At the r2SCAN level, Mo5Ta4V (space group P4/mmm) shows a Ta 5d orbital occupancy per atom of 3.9, an occupied Ta 5d band centre relative to EF of -2.10 eV, a V 3d orbital occupancy per atom of 3.8, an occupied V 3d band centre relative to EF of -1.43 eV, a Mo 4d orbital occupancy per atom of 5.3 and an occupied Mo 4d band centre relative to EF of -2.00 eV.
According to r2SCAN, AgSeY2 (space group Cmcm) has an Y 4d orbital occupancy per atom of 2.1, an occupied Y 4d band centre relative to EF of -2.55 eV, an Ag 4d orbital occupancy per atom of 9.7, an occupied Ag 4d band centre relative to EF of -5.38 eV, a Se 4p orbital occupancy per atom of 4.6 and an occupied Se 4p band centre relative to EF of -4.90 eV.
At the r2SCAN level, InSn3Sr (space group Pnma) shows a Sn 5p orbital occupancy per atom of 2.8 and an occupied Sn 5p band centre relative to EF of -2.88 eV.
At the r2SCAN level, NpPd5Al2 (space group I4/mmm) shows an Al 3p orbital occupancy per atom of 2.1 and an occupied Al 3p band centre relative to EF of -4.15 eV.
According to r2SCAN+rVV10, BiCa4NTe (space group Cmcm) has a Bi 6s orbital occupancy per atom of 1.8, an occupied Bi 6s band center relative to the valence band maximum of -10.01 eV, a Bi 6p orbital occupancy per atom of 5.0, an occupied Bi 6p band center relative to the valence band maximum of -1.36 eV, a N 2p orbital occupancy per atom of 4.9 and an occupied N 2p band center relative to the valence band maximum of -1.65 eV.
According to r2SCAN, GaNbTa2 (space group P4/mmm) has a Ga 4p orbital occupancy per atom of 2.4 and an occupied Ga 4p band centre relative to EF of -3.02 eV.
According to r2SCAN, Rh3Sn5Y2 (space group Cmc2_1) has a Sn 5p orbital occupancy per atom of 2.6 and an occupied Sn 5p band centre relative to EF of -3.14 eV.
At the r2SCAN level, Au4Ba3Pt2 (space group C2/m) shows a Ba 5p orbital occupancy per atom of 6.0, an occupied Ba 5p band centre relative to EF of -13.56 eV, a Pt 5d orbital occupancy per atom of 9.4, an occupied Pt 5d band centre relative to EF of -2.26 eV, an Au 5d orbital occupancy per atom of 9.8 and an occupied Au 5d band centre relative to EF of -4.34 eV.
According to r2SCAN, Cr5Ga2V (space group P-4m2) has a Ga 4p orbital occupancy per atom of 2.5 and an occupied Ga 4p band centre relative to EF of -3.38 eV.
At the r2SCAN+rVV10 level, C22H17P (space group P2_1) shows a C 2p orbital occupancy per atom of 3.1, an occupied C 2p band center relative to the valence band maximum of -5.46 eV, a H 1s orbital occupancy per atom of 0.7, an occupied H 1s band center relative to the valence band maximum of -6.20 eV, a P 3p orbital occupancy per atom of 2.9 and an occupied P 3p band center relative to the valence band maximum of -3.46 eV.
At the r2SCAN+rVV10 level, Hf2AsTe2 (space group R-3m) shows a Hf 5d orbital occupancy per atom of 3.0, an As 4s orbital occupancy per atom of 1.5, an occupied As 4s band centre relative to EF of -12.24 eV, an As 4p orbital occupancy per atom of 3.8, an occupied As 4p band centre relative to EF of -4.35 eV and a Te 5s orbital occupancy per atom of 1.8.
At the r2SCAN level, alpha-MnSe (space group Fm-3m) shows a Mn 3d orbital occupancy per atom of 5.3, an occupied Mn 3d band center relative to the valence band maximum of -3.13 eV, a Se 4p orbital occupancy per atom of 5.1 and an occupied Se 4p band center relative to the valence band maximum of -3.24 eV.